First-principles data

Li2YScPd2Sn2 (P-4m2)
functional: r²SCAN shifted to the HSE06 gap
calculated E_onset − E_g: 0.63 eV
absorption threshold for vertical transitions at α = 10 μm⁻¹: 1.12 eV
α_dir(589 nm): 39 per μm
photovoltaic efficiency limit of a 0.5 μm film from direct optical transitions: 6.7 %

SrCaSn2Te4 (P2/m)
functional: r²SCAN+rVV10 shifted to the HSE06 gap
calculated E_onset − E_g: 0.30 eV
absorption threshold for vertical transitions at α = 10 μm⁻¹: 2.18 eV
α_dir(589 nm): 7.0 per μm
photovoltaic efficiency limit of a 0.5 μm film from direct optical transitions: 23.1 %

CsAuPSeS2 (C2/m)
functional: r²SCAN+rVV10 shifted to the HSE06 gap
calculated E_onset − E_g: 0.46 eV
absorption threshold for vertical transitions at α = 10 μm⁻¹: 3.62 eV
α_dir(589 nm): 0.00 per μm
photovoltaic efficiency limit of a 0.5 μm film from direct optical transitions: 5.8 %

PbSbS2Cl (P21/m)
functional: r²SCAN+rVV10 shifted to the HSE06 gap
calculated E_onset − E_g: 0.18 eV
absorption threshold for vertical transitions at α = 10 μm⁻¹: 2.25 eV
α_dir(589 nm): 0.00 per μm
photovoltaic efficiency limit of a 0.5 μm film from direct optical transitions: 17.2 %

Fe4O3F5 (Pc)
functional: r²SCAN+U shifted to the HSE06 gap
calculated E_onset − E_g: 0.03 eV
absorption threshold for vertical transitions at α = 10 μm⁻¹: 2.22 eV
α_dir(589 nm): 0.49 per μm
photovoltaic efficiency limit of a 0.5 μm film from direct optical transitions: 17.4 %

La4CrOS6 (Cm)
functional: r²SCAN shifted to the HSE06 gap
calculated E_onset − E_g: 0.28 eV
absorption threshold for vertical transitions at α = 10 μm⁻¹: 3.59 eV
α_dir(589 nm): 0.00 per μm
photovoltaic efficiency limit of a 0.5 μm film from direct optical transitions: 7.5 %

C22H17As (P21)
functional: r²SCAN+rVV10 shifted to the HSE06 gap
calculated E_onset − E_g: 0.04 eV
absorption threshold for vertical transitions at α = 10 μm⁻¹: 2.64 eV
α_dir(589 nm): 0.00 per μm
photovoltaic efficiency limit of a 0.5 μm film from direct optical transitions: 9.0 %

CuTe2Cl (P21/c)
functional: r²SCAN+rVV10 shifted to the HSE06 gap
calculated E_onset − E_g: 0.41 eV
absorption threshold for vertical transitions at α = 10 μm⁻¹: 1.73 eV
α_dir(589 nm): 21 per μm
photovoltaic efficiency limit of a 0.5 μm film from direct optical transitions: 21.0 %

Ba2CuNpS5 (Cmc21)
functional: r²SCAN+rVV10 shifted to the HSE06 gap
calculated E_onset − E_g: 0.18 eV
absorption threshold for vertical transitions at α = 10 μm⁻¹: 0.91 eV
α_dir(589 nm): 8.2 per μm
photovoltaic efficiency limit of a 0.5 μm film from direct optical transitions: 17.3 %

Rb4YPu3O12 (I4/mmm)
functional: r²SCAN shifted to the HSE06 gap
calculated E_onset − E_g: 0.40 eV
absorption threshold for vertical transitions at α = 10 μm⁻¹: 2.59 eV
α_dir(589 nm): 0.00 per μm
photovoltaic efficiency limit of a 0.5 μm film from direct optical transitions: 10.5 %

Tl3Y2PuTe6 (C2/m)
functional: r²SCAN+rVV10 shifted to the HSE06 gap
calculated E_onset − E_g: 0.28 eV
absorption threshold for vertical transitions at α = 10 μm⁻¹: 2.92 eV
α_dir(589 nm): 3.5 per μm
photovoltaic efficiency limit of a 0.5 μm film from direct optical transitions: 24.7 %

Sr3Cu2Fe2O5S2 (I4/mmm)
functional: r²SCAN shifted to the HSE06 gap
calculated E_onset − E_g: 0.25 eV
absorption threshold for vertical transitions at α = 10 μm⁻¹: 3.51 eV
α_dir(589 nm): 0.00 per μm
photovoltaic efficiency limit of a 0.5 μm film from direct optical transitions: 10.9 %

AsN2H6 (P-1)
functional: r²SCAN+rVV10 shifted to the HSE06 gap
calculated E_onset − E_g: 0.01 eV
absorption threshold for vertical transitions at α = 10 μm⁻¹: 0.61 eV
photovoltaic efficiency limit of a 0.5 μm film from direct optical transitions: 18.0 %

Ag3FeF8 (P1)
functional: r²SCAN+U shifted to the HSE06 gap
calculated E_onset − E_g: 0.18 eV
absorption threshold for vertical transitions at α = 10 μm⁻¹: 1.09 eV
photovoltaic efficiency limit of a 0.5 μm film from direct optical transitions: 24.9 %

Al5P3Se3 (Pmm2)
functional: r²SCAN shifted to the HSE06 gap
calculated E_onset − E_g: 1.76 eV
absorption threshold for vertical transitions at α = 10 μm⁻¹: 4.01 eV
α_dir(589 nm): 0.00 per μm
photovoltaic efficiency limit of a 0.5 μm film from direct optical transitions: 1.9 %

Cs2SnIBr3 (I4mm)
functional: r²SCAN+rVV10 shifted to the HSE06 gap
calculated E_onset − E_g: 0.00 eV
absorption threshold for vertical transitions at α = 10 μm⁻¹: 2.37 eV
α_dir(589 nm): 9.3 per μm
photovoltaic efficiency limit of a 0.5 μm film from direct optical transitions: 31.6 %

K3La3PaS8 (R-3m)
functional: r²SCAN+rVV10 shifted to the HSE06 gap
calculated E_onset − E_g: 0.20 eV
absorption threshold for vertical transitions at α = 10 μm⁻¹: 4.61 eV
α_dir(589 nm): 1.2 per μm
photovoltaic efficiency limit of a 0.5 μm film from direct optical transitions: 16.3 %

AgPtF6 (C2/c)
functional: r²SCAN shifted to the HSE06 gap
calculated E_onset − E_g: 0.06 eV
absorption threshold for vertical transitions at α = 10 μm⁻¹: 1.72 eV
photovoltaic efficiency limit of a 0.5 μm film from direct optical transitions: 28.7 %

Np2H2TeS (P-3m1)
functional: r²SCAN shifted to the HSE06 gap
calculated E_onset − E_g: 0.21 eV
absorption threshold for vertical transitions at α = 10 μm⁻¹: 1.77 eV
α_dir(589 nm): 7.8 per μm
photovoltaic efficiency limit of a 0.5 μm film from direct optical transitions: 27.2 %

La2OS2 (Ibam)
functional: r²SCAN shifted to the HSE06 gap
calculated E_onset − E_g: 1.04 eV
absorption threshold for vertical transitions at α = 10 μm⁻¹: 4.10 eV
α_dir(589 nm): 0.00 per μm
photovoltaic efficiency limit of a 0.5 μm film from direct optical transitions: 4.9 %

tungsten diselenide (WSe2) (P-6m2)
functional: r²SCAN shifted to the HSE06 gap with spin–orbit coupling
calculated E_onset − E_g: 0.24 eV
absorption threshold for vertical transitions at α = 10 μm⁻¹: 2.22 eV
α_dir(589 nm): 6.7 per μm
photovoltaic efficiency limit of a 0.5 μm film from direct optical transitions: 24.0 %

SrCuInTe3 (P21/m)
functional: r²SCAN+rVV10 shifted to the HSE06 gap
calculated E_onset − E_g: 0.03 eV
absorption threshold for vertical transitions at α = 10 μm⁻¹: 2.01 eV
α_dir(589 nm): 15 per μm
photovoltaic efficiency limit of a 0.5 μm film from direct optical transitions: 19.8 %

GST124 (GeSb2Te4) (R3m)
functional: r²SCAN+rVV10 shifted to the HSE06 gap
calculated E_onset − E_g: 0.04 eV
absorption threshold for vertical transitions at α = 10 μm⁻¹: 0.70 eV
α_dir(589 nm): 110 per μm
photovoltaic efficiency limit of a 0.5 μm film from direct optical transitions: 9.7 %

Cs3KAu4 (Pmmm)
functional: r²SCAN shifted to the HSE06 gap
calculated E_onset − E_g: 1.00 eV
absorption threshold for vertical transitions at α = 10 μm⁻¹: 2.17 eV
α_dir(589 nm): 9.0 per μm
photovoltaic efficiency limit of a 0.5 μm film from direct optical transitions: 7.6 %